Pd₄La₃Si₂ (C2/m, No. 12) / r2SCAN meta-GGA / La 5d partial density of states at the Fermi level per eV per La atom 0.95 / La 4f partial density of states at the Fermi level per eV per La atom 0.10 / Pd 4d partial density of states at the Fermi level per eV per Pd atom 0.28 / Si 3p partial density of states at the Fermi level per eV per Si atom 0.82
ZrSc₃C₂Sb₂ (P3m1, No. 156) / r2SCAN meta-GGA / Sc 3d partial density of states at the Fermi level per eV per Sc atom 0.62 / Zr 4d partial density of states at the Fermi level per eV per Zr atom 1.04 / C 2p partial density of states at the Fermi level per eV per C atom 0.089 / Sb 5s partial density of states at the Fermi level per eV per Sb atom 0.019 / Sb 5p partial density of states at the Fermi level per eV per Sb atom 0.45
Ni₆GeTe₂ (I4mm, No. 107) / r2SCAN meta-GGA / Ni 3d partial density of states at the Fermi level per eV per Ni atom 0.59 / Ge 4s partial density of states at the Fermi level per eV per Ge atom 0.024 / Ge 4p partial density of states at the Fermi level per eV per Ge atom 0.28 / Te 5s partial density of states at the Fermi level per eV per Te atom 0.025 / Te 5p partial density of states at the Fermi level per eV per Te atom 0.40
Zr2AgGa2 (P4/mbm) / r2SCAN meta-GGA / Zr 4d partial density of states at the Fermi level per eV per Zr atom 0.86 / Ag 4d partial density of states at the Fermi level per eV per Ag atom 0.13 / Ga 4s partial density of states at the Fermi level per eV per Ga atom 0.027 / Ga 4p partial density of states at the Fermi level per eV per Ga atom 0.31
Ga₉In₃Cu₂ (Immm, No. 71) / r2SCAN meta-GGA / Cu 3d partial density of states at the Fermi level per eV per Cu atom 0.096 / In 5s partial density of states at the Fermi level per eV per In atom 0.17 / In 5p partial density of states at the Fermi level per eV per In atom 0.21 / Ga 4s partial density of states at the Fermi level per eV per Ga atom 0.084 / Ga 4p partial density of states at the Fermi level per eV per Ga atom 0.27
ZnRh₂B (R3m, No. 160) / r2SCAN meta-GGA / Rh 4d partial density of states at the Fermi level per eV per Rh atom 0.68 / Zn 3d partial density of states at the Fermi level per eV per Zn atom 0.009 / B 2p partial density of states at the Fermi level per eV per B atom 0.15
TiZrMgSc (P4mm, No. 99) / r2SCAN meta-GGA / Sc 3d partial density of states at the Fermi level per eV per Sc atom 0.92 / Zr 4d partial density of states at the Fermi level per eV per Zr atom 0.73 / Ti 3d partial density of states at the Fermi level per eV per Ti atom 0.70
RuCrSb₆ (C2/m, No. 12) / r²SCAN+rVV10 / Cr 3d partial density of states at the Fermi level per eV per Cr atom 0.48 / Ru 4d partial density of states at the Fermi level per eV per Ru atom 0.90 / Sb 5s partial density of states at the Fermi level per eV per Sb atom 0.012 / Sb 5p partial density of states at the Fermi level per eV per Sb atom 0.43
PdLaSi₃ (P2/m, No. 10) / r2SCAN meta-GGA / La 5d partial density of states at the Fermi level per eV per La atom 0.42 / La 4f partial density of states at the Fermi level per eV per La atom 0.062 / Pd 4d partial density of states at the Fermi level per eV per Pd atom 0.12 / Si 3p partial density of states at the Fermi level per eV per Si atom 0.20
Co₃FeB₄ (Pm, No. 6) / r2SCAN meta-GGA / Fe 3d partial density of states at the Fermi level per eV per Fe atom 0.58 / Co 3d partial density of states at the Fermi level per eV per Co atom 0.45 / B 2p partial density of states at the Fermi level per eV per B atom 0.052
PaK₂Te₃O₁₂ (R3̄m, No. 166) / r2SCAN meta-GGA / Pa 6d partial density of states at the Fermi level per eV per Pa atom 0.045 / Pa 5f partial density of states at the Fermi level per eV per Pa atom 0.20 / Te 5s partial density of states at the Fermi level per eV per Te atom 0.15 / Te 5p partial density of states at the Fermi level per eV per Te atom 0.016 / O 2p partial density of states at the Fermi level per eV per O atom 0.046
Ba2Sr2In3 (R-3m) / r2SCAN meta-GGA / Ba 5d partial density of states at the Fermi level per eV per Ba atom 0.47 / Sr 4d partial density of states at the Fermi level per eV per Sr atom 0.27 / In 5s partial density of states at the Fermi level per eV per In atom 0.018 / In 5p partial density of states at the Fermi level per eV per In atom 0.56
AlZr₂ScC (P4/mmm, No. 123) / r2SCAN meta-GGA / Sc 3d partial density of states at the Fermi level per eV per Sc atom 0.49 / Zr 4d partial density of states at the Fermi level per eV per Zr atom 0.72 / Al 3p partial density of states at the Fermi level per eV per Al atom 0.022 / C 2p partial density of states at the Fermi level per eV per C atom 0.054
Fe₂ZrScSi₂C (Cm, No. 8) / r2SCAN meta-GGA / Sc 3d partial density of states at the Fermi level per eV per Sc atom 0.49 / Zr 4d partial density of states at the Fermi level per eV per Zr atom 0.55 / Fe 3d partial density of states at the Fermi level per eV per Fe atom 0.69 / Si 3p partial density of states at the Fermi level per eV per Si atom 0.11 / C 2p partial density of states at the Fermi level per eV per C atom 0.069
BaSi₆ (Im3̄m, No. 229) / r2SCAN meta-GGA / Ba 5d partial density of states at the Fermi level per eV per Ba atom 0.32 / Si 3p partial density of states at the Fermi level per eV per Si atom 0.15
GaZn₅Sr₂ (Cmcm, No. 63) / r2SCAN meta-GGA / Sr 4d partial density of states at the Fermi level per eV per Sr atom 0.87 / Zn 3d partial density of states at the Fermi level per eV per Zn atom 0.008 / Ga 4s partial density of states at the Fermi level per eV per Ga atom 0.027 / Ga 4p partial density of states at the Fermi level per eV per Ga atom 0.87